Simulation summary

formula, symmetry, theory, result
ZrIrCuZn, I-4m2, LDA, unit cell volume (Z = 2) 117.6 Å³; volume per atom 14.69 Å³
CuScSe2, "P3m1, #156", HSE06, unit cell volume 84.96 Å³; number of formula units Z 1
ZnGa, "R-3m, #166", vdW-DF3-opt2, unit cell volume (hexagonal axes) 98.65 Å³; number of atoms in the cell 6
MgZnSSe, "P-4m2, #115", r2SCAN+D4, unit cell volume 180.0 Å³; number of formula units Z 2
BaOsIrB2, Cccm, r²SCAN, unit cell volume (20 atoms) 363.0 Å³
Ca2SbTaO6, P4/mmm, r²SCAN, unit cell volume 138.9 Å³; number of atoms in the cell 10; volume per atom 13.89 Å³
Ba4CuAuSi6, Fmm2, r²SCAN, unit cell volume 1237 Å³; number of atoms in the cell 48
Sn3Ge3N8, "R3, #146", PET-MAD-S 1.6 (machine-learned potential), unit cell volume (hexagonal axes) 553.6 Å³; number of formula units Z 3
stannite Cu2HgSiTe4, "I-42m, #121", MACE-MPA-0 (machine-learned potential), unit cell volume (16 atoms) 466.0 Å³; volume per atom 29.12 Å³
simple cubic Ge, -, r²SCAN, unit cell volume 19.29 Å³; number of atoms in the cell 1
SrCaHgF6, "Imm2, #44", SevenNet-0 (machine-learned potential), unit cell volume (Z = 2) 274.8 Å³
Hf2Ir2BiSb, "P-4m2, #115", r2SCAN-L, unit cell volume 129.5 Å³; number of formula units Z 1; volume per atom 21.59 Å³
ZrTiNb2N4, "R3m, #160", r²SCAN, unit cell volume (hexagonal axes) 258.3 Å³; number of formula units Z 3
ThAs3N, P21/m, r2SCAN+rVV10, unit cell volume (10 atoms) 221.2 Å³; volume per atom 22.12 Å³
CoNi4Ag3, "P4mm, #99", PBEsol, unit cell volume 102.1 Å³; number of atoms in the cell 8; volume per atom 12.76 Å³
Mg2Cd3Se5, "I-4m2, #119", r²SCAN, unit cell volume 555.7 Å³; number of formula units Z 2